LiZn2InSe4 (#82) by G0W0 with the Wannier-Mott model (from r2SCAN) (remark: with the Wannier-Mott model standing in for that equation) → calculated optical gap by G0W0 and the Bethe-Salpeter equation 2.64 eV
NaMgH3 (Pnma) by G0W0 with the Bethe-Salpeter equation (from r2SCAN) → calculated optical gap by G0W0 and the Bethe-Salpeter equation 5.61 eV, energy of the lowest direct exciton by G0W0 and the Bethe-Salpeter equation 5.61 eV, calculated binding energy of the exciton that the optical gap counts 0.58 eV
PbBiO2Br (#107) by G0W0 with the Bethe-Salpeter equation (from r2SCAN) (remark: estimated for the indirect exciton, with the direct one at 3.06 eV) → calculated optical gap by G0W0 and the Bethe-Salpeter equation 2.90 eV [observed: PbBiO2Br (I4/mmm): band gap = 2.47 eV]
CNOF5 (#1) by G0W0 with the Bethe-Salpeter equation (from r2SCAN) → calculated optical gap by G0W0 and the Bethe-Salpeter equation 3.03 eV, energy of the lowest direct exciton by G0W0 and the Bethe-Salpeter equation 3.03 eV, calculated binding energy of the exciton that the optical gap counts 6.34 eV
wurtzite ZnSe (P63mc) by G0W0 with the Wannier-Mott model (from r2SCAN) (remark: with the Wannier-Mott model standing in for that equation) → calculated optical gap by G0W0 and the Bethe-Salpeter equation 2.74 eV [observed: band gap = 2.8 eV (wurtzite, 300 K, direct)]
NaAlS2 (#122) by G0W0 with the Bethe-Salpeter equation (from r2SCAN) → calculated optical gap by G0W0 and the Bethe-Salpeter equation 5.44 eV, energy of the lowest direct exciton by G0W0 and the Bethe-Salpeter equation 5.44 eV, calculated binding energy of the exciton that the optical gap counts 0.30 eV
RbYO2 (#166) by G0W0 with the Bethe-Salpeter equation (from r2SCAN) (remark: estimated for the indirect exciton, with the direct one at 5.62 eV) → calculated optical gap by G0W0 and the Bethe-Salpeter equation 5.45 eV
ZnC4O4 (#12) by G0W0 with the Bethe-Salpeter equation (from r2SCAN) (remark: estimated for the indirect exciton, with the direct one at 2.79 eV) → calculated optical gap by G0W0 and the Bethe-Salpeter equation 2.17 eV